Simulation summary

SrAl2Ge2 [I4/mmm]
functional: DFT (r2SCAN)
net magnetic moment: 0.00 μB/atom

MnHg₂KCl₈ [P1̄]
functional: r2SCAN+U+rVV10
electrons per atom (filled shells, Cl 3p): 5.5
band centre from the valence band top (filled shells, Cl 3p): -1.82 eV

Fr₂O₂ [Immm]
functional: r2SCAN+rVV10
electron density of states mass: 0.87 m_e
effective density of conduction states at 300 K: 2e+19 per cm³
distance to the next conduction band: 0.83 eV
hole mass: 1.6 m_e
hole density of states mass: 1.6 m_e
effective density of valence states at 300 K: 5.2e+19 per cm³

Cu₂BiCl₆ [C2]
functional: r2SCAN+U+rVV10
sizes of spin moments (with spin-orbit coupling, Cu): 0.33 μB
net spin moment (with spin-orbit coupling): 0.99 μB per formula unit

Al₃ZnAg₃ [R3m]
functional: DFT (r2SCAN)
mean Bader charge (Ag): -1.05 e
mean Bader charge (Zn): -0.49 e
mean Bader charge (Al): 1.22 e

Fe₂Sr₂OSe₂F₂(101) [I4/mmm], top layer Sr, then F, from the bulk band edges
functional: DFT (r2SCAN)
surface ionization energy: 2.58 eV

BiNaF₆ [R3̄]
functional: hybrid DFT (HSE06)
electronic permittivity: 2.02
refractive index: 1.42
birefringence: 0.009
reflectance below the gap: 0.030
electronic polarisability: 7.59 Å³ per formula unit

Pd₅Rh [P4/mmm]
functional: DFT (r2SCAN)
plasma frequency: 6.30 eV
rms Fermi velocity: 4.53 ×10⁵ m/s
resistivity times mean free path: 7.03 ×10⁻¹⁶ Ω m²
lowest plasma frequency: 5.87 eV
highest plasma frequency: 6.50 eV
resistivity times mean free path along best axis: 6.36 ×10⁻¹⁶ Ω m²

Sr4GeS5 [I4], at 1 GPa
functional: DFT (r2SCAN)
volume: 26.1 Å³/atom

C₁₆H₁₀N₄O₅ [C2/c]
functional: r2SCAN+rVV10
energy above hull: 244 meV/atom
cohesive energy: 5.39 eV/atom
density: 1.76 g/cm³

Na2Ca2US6 [C2/m]
functional: r2SCAN+rVV10
hole mass (at 8° from [101]): 1.7 m_e
hole mass (along b): 2.5 m_e
hole mass (at 9° from [10−1]): 8.5 m_e

ZrCrSe₃F [C2/m]
functional: r2SCAN+rVV10
density: 5.24 g/cm³
energy above competing phases: 55 meV/atom
cohesive energy: 4.85 eV/atom
states at Fermi level: 0.12 per eV per atom